Computed values

compound & symmetry & method & DOS at E$_{F}$ [per eV per atom] \\
\hline
Ag$_{7}$As & Fm$\bar{3}$m, No. 225 & r²SCAN & 0.23 \\
germanium monosulfide (GeS) & Amm2, No. 38 & r2SCAN+rVV10 & 0.051 \\
CaRu$_{2}$B$_{2}$ & I4/mmm, No. 139 & r²SCAN & 0.36 \\
Ba2Pd4GeAs3 & P-4m2 & r²SCAN & 0.56 \\